formula & space group & functional & result \\
\hline
CaZr2Ir2 & I4/mmm & DFT (r2SCAN) & cell volume 224.2 Å³; number of atoms in the cell 10 \\
Al4 As1 In2 P5 & P3m1 & PET-OMat-S (machine-learned potential) & unit cell volume 276.6 Å³; number of formula units Z 1; volume per atom 23.05 Å³ \\
P8 S9 & R-3m & rev-vdW-DF2 & unit cell volume (hexagonal axes, 51 atoms) 933.5 Å³ \\
Na2O2 (disodium peroxide) & P6_3/mmc & DFT (r2SCAN) & unit cell volume 97.60 Å³; number of atoms in the cell 8; volume per atom 12.20 Å³ \\